Computed values

With r2SCAN meta-GGA, we obtain for cubic Ca₃Co₄P₄ in I-43m, no. 217 a relative change in magnetic moment per unit volumetric strain, (dM/M)/(dV/V) of 0.76 and a bulk modulus B of 124 GPa.

Calculations on orthorhombic Sr₂MnAlSe₅ in Cmc2₁, no. 36 with r2SCAN+rVV10 yield a relative change in magnetic moment per unit volumetric strain, (dM/M)/(dV/V) of 0.31 and a bulk modulus B of 45.7 GPa.

Calculations on tetragonal LaCoNiP₂ in I-4m2, no. 119 with r2SCAN meta-GGA yield a relative change in magnetic moment per unit volumetric strain, (dM/M)/(dV/V) of 0.02 and a bulk modulus B of 118 GPa.

Calculations on cubic AgTi₂S₄ in Fd-3m, no. 227 with r2SCAN meta-GGA yield a relative change in magnetic moment per unit volumetric strain, (dM/M)/(dV/V) of 2.38 and a bulk modulus B of 87.3 GPa.